Computed values

Formula	Space group	Functional	Remark	Result
cubic FeNi	Pm-3m, No. 221	GGA-PBEsol	-	magnetic moment per formula unit 3.47 μB
rhombohedral Ni4DyB4	R-3m, No. 166	GGA-PBE	4f moments left out	magnetic moment per formula unit 0.00 μB
trigonal Sn3VS7Se	P3m1, No. 156	MVS	another spin order may be lower	magnetic moment per formula unit 1.00 μB
cubic Fe3MnSr4O12	Im-3m, No. 229	r2SCAN+U	-	total spin moment 15.05 μB per formula unit
cubic ZnWO4 (zinc tungsten oxide)	F-43m, No. 216	HSE	-	total spin moment 0.00 μB per formula unit
hexagonal Pd2ThBaP2	P63/mmc, No. 194	r²SCAN	-	total spin moment 0.00 μB per formula unit
tetragonal Pd4ScP2	P42/mnm, No. 136	r²SCAN	-	total magnetic moment 0.00 μB/formula unit
hexagonal BeCd2Te3	P61, No. 169	r2SCAN+rVV10	-	magnetic moment 0.00 μB/formula unit
orthorhombic Ag5PtCa6	Cmmm, No. 65	r²SCAN	-	magnetic moment 0.00 μB/formula unit
orthorhombic AlLi2BO4	Pmn21, No. 31	r²SCAN	-	total magnetic moment 0.00 μB/formula unit
orthorhombic Al3Pd4Ca2	Cmce, No. 64	r2SCAN+rVV10	-	total magnetic moment 0.00 μB per formula unit
Mg3(PO4)2	R-3m	r²SCAN	-	total magnetic moment 0.00 μB/formula unit
trigonal AlGa3Cu3	P-3m1, No. 164	GGA-PBEsol	-	total spin moment 0.00 μB/formula unit
trigonal Ba2Zn7As6O24	P-3, No. 147	r²SCAN	-	magnetic moment 0.00 μB per formula unit
spinel dicobalt titanate	Fd-3m, No. 227	GGA-PBEsol	-	total spin moment per formula unit 6.00 μB
rhombohedral Ag17Pt9Ge	R3m, No. 160	r²SCAN	-	total magnetic moment 0.00 μB per formula unit
AgRh2S4	Fd-3m	r²SCAN	-	magnetic moment 0.00 μB per formula unit
trigonal AgReO4 (silver(I) perrhenate)	P3121, No. 152	r²SCAN	-	magnetic moment 0.00 μB per formula unit
tetragonal PdIrMnTi	P42/mmc, No. 131	optB86b-vdW	another spin order may be lower	magnetic moment 3.61 μB per formula unit
Fe2InSi	P4/mmm	GGA-PBEsol	another spin order may be lower	magnetic moment 1.44 μB per formula unit
tetragonal HgNi2FeN	P4/mmm, No. 123	r²SCAN	another spin order may be lower	magnetic moment per formula unit 2.81 μB
monoclinic SiH2IF	P21/m, No. 11	r2SCAN+D4	-	total spin moment 0.00 μB/formula unit
orthorhombic ZrGaRbF6	Cmcm, No. 63	r²SCAN	-	magnetic moment per formula unit 0.00 μB
orthorhombic FeBrF2	Immm, No. 71	r2SCAN+U	-	net magnetic moment per f.u. 0.00 Bohr magnetons
hexagonal Cr2Ti3Ge3	P63/mcm, No. 193	r²SCAN	-	magnetic moment per formula unit 0.00 μB
NbO(PO4)	P212121	r²SCAN	-	net magnetic moment per f.u. 0.00 Bohr magnetons
tetragonal ZnSrTe2	P42/mmc, No. 131	r²SCAN	-	magnetic moment 0.00 μB per formula unit
tetragonal In6CdRb	P4/mmm, No. 123	r2SCAN+rVV10	-	net moment per formula unit 0.00 μB
cubic MnRa2Cl6	Fm-3m, No. 225	r2SCAN+U	-	total spin moment per formula unit 0.00 μB
hexagonal Sn2Zr	P6222, No. 180	HSE	-	magnetic moment 0.00 μB per formula unit
monoclinic In2Mg2Li	C2/m, No. 12	r²SCAN	-	magnetic moment 0.00 μB per formula unit
orthorhombic Cs2TeO4 (caesium tellurate)	Pnma, No. 62	r2SCAN+rVV10	-	magnetic moment 0.00 μB/formula unit